According to r²SCAN, orthorhombic K2LiGaAs2 in Cmce has a C44 of 14.9 GPa, a C55 of 29.2 GPa and a C66 of 14.3 GPa.

According to r²SCAN, tetragonal YHf2Rh3 in P4/mmm has a C11 of 189 GPa, a C12 of 141 GPa, a C13 of 119 GPa, a C33 of 209 GPa, a C44 of 39.6 GPa and a C66 of 52.7 GPa.